Simulation summary

K1 La1 O6 Sn2 (Imm2); LC-ωPBE; unit cell volume (20 atoms): 260.4 Å³
Sc2MgC (P63/mmc); r²SCAN; unit cell volume: 155.1 Å³; number of atoms in the cell: 8; volume per atom: 19.39 Å³
B4 Ca2 N1 O1 Zn4 (Cmmm); PET-OMat-S (machine-learned potential); unit cell volume (Z = 2): 299.3 Å³
Ca1 Se4 Y2 (Imma); HSE; unit cell volume (Z = 4): 794.1 Å³